Formula	Space group	Theory	Unit-cell volume (Z = 4) [Å³]	Volume per atom [Å³]
Ba2Sr5B4S13	C2/c	DFT (r2SCAN)	2297	23.93
SnCl4	P21/c	r2SCAN+rVV10	596.2	29.81